DFT results

With EAM (force field), we obtain for FeCo$_{3}$Pt$_{4}$Ni$_{6}$ (Pm) a volume of the conventional unit cell of 168.3 Å³ and a number of formula units Z of 1.
Calculations on TaNi$_{2}$Al$_{3}$ (P4/mmm) with PET-OMat-S (machine-learned potential) yield a unit cell volume (Z = 1) of 81.39 Å³.